Calculated properties

* trigonal I2 Mg1 Te2 Zr1 (P-3m1): r2SCAN+D4 (remark: without spin-orbit coupling) computed band gap Eg 0.10 eV
* cubic Mg1 O1 (Fm-3m), point defect Hf_Mg: HSE zero-phonon energy for hole capture at a centre of charge +1 5.57 eV, relaxation energy for hole capture in charge state +1 1.20 eV, ⟨ħω⟩ (h⁺ capture, initial q = +1) 81 meV, lower bound on the Huang–Rhys factor S for hole capture in charge state +1 14.9, classical nonradiative hole-trapping barrier (defect charge +1 before capture) 3.96 eV, PL peak position for radiative hole capture by the +1 charge state 4.36 eV